r²SCAN gives the (101) Mg2Rh surface (space group I4/mmm) (terminated by a half-occupied layer of Rh over Mg) a surface energy of 1.50 J/m². r²SCAN predicts that Mg3N2 (magnesium nitride) (space group R-3c) has a modulus of rigidity (G) of 85.6 GPa, a modulus of elasticity of 208 GPa, a Poisson's coefficient ν of 0.22, a density of 2.80 g/cm3, an inverse volume compressibility of 121 GPa and a universal anisotropy index A^U of 0.12. Measurements on Mg3N2 (cubic, Ia-3) find a density of 2.71 g/cm³ (298 K).